Calculated properties

r²SCAN run on CdHg2Zn2Se5 (R3m), R3m order with 0% unlike pairs finished: volume = 26.7 A^3/atom
r²SCAN run on MnPt3Zn2 (P4/mmm) finished: B_0 = 191 GPa